{"compound": "cubic yttrium sesquioxide", "space_group": "No. 206", "system": "(F_{O}–Vac_{O}) defect complex", "method": "HSE06 hybrid DFT", "remark": "shallow levels aren't counted", "maximum stable charge [e]": 3, "minimum stable charge [e]": -2}
{"compound": "diamond cubic elemental silicon", "system": "(Ga_{Si}–Se_{Si}) defect complex", "method": "HSE06 hybrid DFT", "remark": "shallow levels aren't counted", "maximum stable charge [e]": 1, "minimum stable charge [e]": 0}
{"compound": "carbon", "space_group": "No. 227", "system": "(As_{C}–N_{C}) defect complex", "method": "HSE06 hybrid DFT", "remark": "shallow levels aren't counted", "maximum stable charge [e]": 2, "minimum stable charge [e]": 0}
{"compound": "A-lanthanum sesquioxide", "system": "(Si_{La}–H_{i}) defect complex", "method": "HSE06 hybrid DFT", "remark": "shallow levels aren't counted", "maximum stable charge [e]": 2, "minimum stable charge [e]": -2}
{"compound": "β-gallium sesquioxide", "system": "Be_{Ga}", "method": "HSE06 hybrid DFT", "remark": "shallow levels aren't counted", "maximum stable charge [e]": 1, "minimum stable charge [e]": -1}
{"compound": "zincblende cadmium(II) telluride", "space_group": "No. 216", "system": "(In_{Cd}–Vac_{Te}) defect complex", "method": "HSE06 hybrid DFT", "remark": "shallow levels aren't counted", "maximum stable charge [e]": 3, "minimum stable charge [e]": -1}
{"compound": "wurtzite beryllium monoxide", "system": "(Li_{Be}–H_{i}) defect complex", "method": "HSE06 hybrid DFT", "remark": "shallow levels aren't counted", "maximum stable charge [e]": 1, "minimum stable charge [e]": -2}
{"compound": "2H-moly disulfide", "space_group": "No. 194", "system": "(F_{S}–O_{S}) defect complex", "method": "HSE06 hybrid DFT", "remark": "shallow levels aren't counted", "maximum stable charge [e]": 1, "minimum stable charge [e]": -1}
{"compound": "zincblende Si0.5Ge0.5", "system": "(As_{Si}–Vac_{Si}) defect complex, an ordered alloy", "method": "HSE06 hybrid DFT", "remark": "As_Si–v_Si(+1) can rearrange into a lower defect; shallow levels aren't counted", "maximum stable charge [e]": 1}